First-principles data

CaKSbCl6 (P312) | DFT-HSE06 | volume of the unit cell (Z = 1) 294.5 Å³
strontium nitride bromide (R-3m) | DFT-HSE06 | volume of the unit cell (hexagonal axes) 294.0 Å³ | number of formula units Z 3
Ge3Sn (P2/m) | GFN1-xTB (tight binding) | volume of the unit cell 208.8 Å³ | number of atoms in the cell 8
CuPd4BaSb2 (R-3m) | DFT-r2SCAN | volume of the unit cell (hexagonal axes, 24 atoms) 497.0 Å³
Fe3MnCo2 (Cmmm) | PET-OMat-S (machine-learned potential) | volume of the unit cell 133.0 Å³ | number of atoms in the cell 12 | volume per atom 11.08 Å³
PtLi2Sb (F-43m) | DFT-r2SCAN | volume of the unit cell (Z = 4) 251.4 Å³ | volume per atom 15.71 Å³
chromium monoxide (P42/mmc) | DFT-r2SCAN | volume of the unit cell 46.12 Å³ | number of formula units Z 2 | volume per atom 11.53 Å³
Be13C5N2 (P4/mmm) | r2SCANh | volume of the unit cell 144.4 Å³ | number of atoms in the cell 20